Computed values

r2SCAN run on (110) MgGa2SnN4 surface in #121, terminated by Ga2N2 over MgSnN2, from the bulk band edges finished: surface EA = 4.8 eV
PBEsol run on Pb5Se4Te in I4/mmm, (001) surface, 15.4 Å film finished: surface EA = 4.1 eV
HSE06 run on (001) ordered BeSn0.5Si0.5As2 surface in #82, terminated by a half-occupied layer of BeSn over 2 As, from the bulk band edges finished: surface EA = 3.6 eV
HSE06 run on (100) PdSeO3 surface in #11, terminated by Se over 3 O, from the bulk band edges finished: surface EA = 2.7 eV
r2SCAN run on YbF3 in Pnma, (001) surface, ending in 2 F over F, from the bulk band edges finished: surface EA = 6.6 eV
HSE06 run on (010) GeO2 surface in #33, terminated by O over Ge, O and O, from the bulk band edges finished: surface EA = 5.5 eV
HSE06 run on Na2OsO4 in P-62m, (11-20) surface, ending in 2 Na over 2 O, from the bulk band edges finished: surface EA = 2.6 eV
PBEsol run on (11-20) BaSbAsO6 surface in #149, slab thickness = 7.7 Å finished: surface EA = 4.6 eV
r2SCAN run on (103) BaMg2P2 surface in #139, terminated by Mg over P, from the bulk band edges finished: surface EA = 2.8 eV
HSE06 run on LaGaTeO6 in P-31c, (10-10) surface, ending in Ga (out of GaTe) over half a plane of O, half a plane of O, Te (out of GaTe) and La2O4, from the bulk band edges finished: surface EA = 2.8 eV
HSE06 run on (100) Cu2CdSiSe2S2 surface in #5, terminated by a half-occupied layer of Cu over SeS, from the bulk band edges finished: surface EA = 3.6 eV
TASK run on ordered Hf0.25Zr0.75S2 in #166, two-dimensional structure, 3L finished: surface EA = 5.0 eV
HSE06 run on (100) CdBeS2 surface in #26, terminated by CdS over BeS, from the bulk band edges finished: surface EA = 2.8 eV
HSE06 run on (111) Pb3SnTe4 surface in #123, terminated by PbTe over PbTe and PbTe, from the bulk band edges finished: surface EA = 3.6 eV
r2SCAN run on (100) RbAgO2 surface in #15, slab thickness = 13.1 Å finished: surface EA = 4.1 eV
r²SCAN+rVV10 run on (110) ordered Ga0.875Al0.125Sb surface in #216, terminated by Ga3AlSb4 over Ga4Sb4, from the bulk band edges finished: surface EA = 4.1 eV